Calculated properties

[DFT-r2SCAN] Pt5 Y3 [Cmmm]: absorption of a small sphere in water (400 to 700 nm) = 18 μm²/μm³, absorption of a small sphere in water (700 to 1350 nm) = 4.6 μm²/μm³
[DFT-r2SCAN] Cu2InAlSe3S [P1]: density = 5.04 g/cm³, energy above competing phases = 24 meV/atom, cohesive energy = 3.73 eV/atom